Simulation summary

hybrid DFT (HSE06) predicts that MnAl2VSe5 (space group Pm) has a computed Eg of 1.48 eV. r²SCAN with HSE06 band edges predicts that the H interstitial in Ga3AlO6 (space group R-3) (in the growth that favours it most) has an energy of defect formation with the Fermi level at the gap centre of 0.72 eV. r²SCAN+rVV10 shifted to the HSE06 gap predicts that Ca(HSeO4)2·H2O (space group P21/c) has a direct-transition absorption onset at α = 1 × 10⁴ cm⁻¹ of 6.37 eV, a computed absorption onset energy minus bandgap of 0.54 eV, a direct-transition absorption onset at α = 10 × 10⁴ cm⁻¹ of 6.90 eV, a direct-transition absorption coefficient α(589 nm) of 0.00 per μm and an ideal solar cell efficiency for a 0.5 μm thick absorber with direct absorption only of 0.0 %. PET-MAD-S 1.6 (machine-learned potential) predicts that Ca2Br7Cl (space group P1) has a transverse acoustic velocity vT in polycrystalline form of 1.550 km/s and an elastic Debye temperature θD of 163.7 K. PET-OMAD-S (machine-learned potential) gives MgHf3N4 (space group Pm-3m) (+3.6% shear strain between [001] and [110]) a wavenumber of the lowest-lying optical phonon at the Brillouin zone centre (negative if imaginary) of 142.0 cm⁻¹. DFT (PBEsol) predicts that V3RuNi3Si5 (space group R3m) has a net magnetic moment μ of 0.03 μB per atom. DFT (r2SCAN) predicts that NaLiB4O7 (space group Fdd2) has a mh* (∥ b) of 5.6 m₀, an effective mass of holes in the a direction of 6.9 m₀ and a mh* along c of 22 m₀. r²SCAN+rVV10 predicts that C8H18N2S (space group P-1) has a 44 component of the elastic stiffness tensor in Voigt notation of 5.5 GPa, a 55 component of the elastic stiffness tensor in Voigt notation of 3.7 GPa, a 66 component of the elastic stiffness tensor in Voigt notation of 5.7 GPa, a 14 component of the elastic stiffness tensor in Voigt notation of 1.2 GPa, a 15 component of the elastic stiffness tensor in Voigt notation of 0.2 GPa and a 16 component of the elastic stiffness tensor in Voigt notation of -1.3 GPa. DFT (r2SCAN) gives the a-BaTiO3–GaN interface (remark: a learned potential made the glass) a mass density of the insulator of 4.274 g cm⁻³ and an optical permittivity of the dielectric of 3.422. DFT (r2SCAN) gives Fe2Ni2Ir (space group C2/m) an average volume per atom of 12.1 Å³/atom. DFT (r2SCAN) predicts that Ru as a dilute alloying solute in B1 TiC (remark: it replaces Ti; with a chemical potential of -1.96 eV for the replaced atom) has a solution energy referenced to the solute's elemental chemical potential of 1.45 eV. DFT (r2SCAN) predicts that a-TiZrSi (atomic ratio Ti:Zr:Si = 43:30:27) (remark: a learned potential made the glass) has a material density of 5.137 g cm⁻³, an average coordination number of 11.883, an average distance between bonded atoms of 2.942 Å and a formation energy E_f of -0.410 eV per atom. DFT (r2SCAN) gives Pb2AlSnS5 (space group Cmc21) a ρλ along the worst axis of 65.9 ×10⁻¹⁶ Ω m². hybrid DFT (HSE06) gives YPaGe2O8 (space group I-4m2) a computed Eg of 5.01 eV. DFT (r2SCAN) predicts that La2Pt6Al (space group P-3m1) has a Re εr at 633 nm wavelength of 7.2 and an ε″(633 nm) of 26. DFT (r2SCAN) gives Al4TeS8 (space group F-43m) a computed lowest direct bandgap of 0.37 eV.